Task: estimate the r²SCAN result for rhombohedral SbI3.
Answer: unit cell volume (hexagonal axes, 24 atoms) 1064 Å³

Task: estimate the r²SCAN result for thorium hafnium nitride (ThHf2N4) [Pnma].
Answer: unit cell volume (Z = 4) 370.2 Å³

Task: estimate the PBEsol result for CsIS3 [R3m].
Answer: cell volume V (hexagonal axes, 15 atoms) 448.7 Å³ and volume per atom 29.91 Å³

Q: What does SevenNet-0 (machine-learned potential) give for Hf2ZrSiO8 [P-42m]?
A: The unit cell volume (12 atoms) is 128.1 Å³ and the volume per atom is 10.68 Å³.

Task: estimate the PBE result for cesium thallium iodide (CsTlI4) [Cmcm].
Answer: conventional cell volume 1450 Å³ and number of formula units Z 4

Task: estimate the HSE06 result for ZrIrCoAl intermetallic [F-43m].
Answer: volume of the conventional unit cell (Z = 4) 243.2 Å³ and volume per atom 15.20 Å³

Task: estimate the MACE-MPA-0 (machine-learned potential) result for barium silver oxide (BaAg2O2) [I41/amd].
Answer: unit cell volume (Z = 4) 394.7 Å³

Q: What does PET-OMAD-S (machine-learned potential) give for ordered Si0.5Ge0.5O2 [C2221]?
A: The cell volume V (24 atoms) is 349.7 Å³.

Q: What does PBEsol give for Pt3Au2 intermetallic [P-3m1]?
A: The cell volume V is 78.94 Å³ and the number of atoms in the cell is 5.

Q: What does r²SCAN+rVV10 give for cobalt boride (CoB) [Pnma]?
A: The unit-cell volume is 60.12 Å³, the number of atoms in the cell is 8 and the volume per atom is 7.514 Å³.

Task: estimate the r²SCAN result for Cs4In4Po3Te [Cm].
Answer: conventional cell volume (24 atoms) 1078 Å³

Q: What does r²SCAN+D3(BJ) give for ordered ThSi0.5Ge0.5O4 [I-4m2]?
A: The conventional cell volume is 332.5 Å³ and the number of atoms in the cell is 24.